Within HSE06 hybrid DFT, P4ON6 (space group Pnnm) is found to have an average volume per atom of 13.0 Å3/atom.
SiSeS (space group P3221, #154) was studied in r2SCAN meta-GGA, where its average volume per atom equals 40.0 Å3/atom.